DFT results

Crystal; Space group; Case; Theory; Average distance between Cl and its 3 nearest neighbours [Å]; Average distance between Br and its 3 nearest neighbours [Å]
Sr2Sb2O4BrCl; Pm, #6; superlattice period 1 + 1; HSE06; 3.005; 3.131